Computed values

DFT-r2SCAN run on orthorhombic La2AgIn intermetallic [Pmm2] finished: Ag–In nearest-neighbor distance = 3.27 Å, La–Ag nearest-neighbor distance = 3.28 Å, La–In nearest-neighbor distance = 3.33 Å
r2SCAN+U run on orthorhombic calcium chromium fluoride CaCrF5 [P2_12_12_1] finished: Cr–F nearest-neighbor distance = 1.86 Å, Ca–F nearest-neighbor distance = 2.17 Å
DFT-r2SCAN run on tetragonal scandium nickel antimonide Sc5Ni2Sb [I4/mcm] finished: shortest Ni–Ni distance = 2.66 Å, Sc–Ni nearest-neighbor distance = 2.67 Å, Sc–Sb nearest-neighbor distance = 3.04 Å
r2SCAN+rVV10 run on LiAgPbBr4 [Imma] finished: Ag–Br nearest-neighbor distance = 2.63 Å, Li–Br nearest-neighbor distance = 2.75 Å, Pb–Br nearest-neighbor distance = 3.00 Å
r2SCAN+rVV10 run on monoclinic potassium magnesium indium iodide KMgInI4 [P2_1/m] finished: Mg–I nearest-neighbor distance = 2.71 Å, In–I nearest-neighbor distance = 3.46 Å, K–I nearest-neighbor distance = 3.48 Å
r2SCAN+rVV10 run on C13H18N2O5 [P-1] finished: H–N nearest-neighbor distance = 1.01 Å, H–O nearest-neighbor distance = 1.02 Å, C–H nearest-neighbor distance = 1.08 Å, C–O nearest-neighbor distance = 1.22 Å, C–N nearest-neighbor distance = 1.33 Å, shortest C–C distance = 1.39 Å
DFT-r2SCAN run on rhombohedral palladium niobium sulfide PdNb3S6 [R-3] finished: Nb–S nearest-neighbor distance = 2.46 Å, Pd–S nearest-neighbor distance = 2.52 Å
DFT-r2SCAN run on Y2Zn2In3 [Cmcm] finished: Zn–In nearest-neighbor distance = 2.62 Å, Y–In nearest-neighbor distance = 3.20 Å
DFT-r2SCAN run on monoclinic Sc4SbAsSe2 [P2/m] finished: Sc–As nearest-neighbor distance = 2.72 Å, Sc–Se nearest-neighbor distance = 2.74 Å, Sc–Sb nearest-neighbor distance = 2.84 Å
r2SCAN+rVV10 run on tetragonal barium silver bromide BaAg4Br6 [I-42m] finished: Ag–Br nearest-neighbor distance = 2.63 Å, Ba–Br nearest-neighbor distance = 3.34 Å
DFT-r2SCAN run on orthorhombic Ni13Zn3 intermetallic [Amm2] finished: shortest Ni–Ni distance = 2.43 Å, Ni–Zn nearest-neighbor distance = 2.45 Å
DFT-r2SCAN run on cubic Ti2IrAl intermetallic [F-43m] finished: Ti–Al nearest-neighbor distance = 2.69 Å, Ti–Ir nearest-neighbor distance = 2.69 Å, shortest Ti–Ti distance = 2.69 Å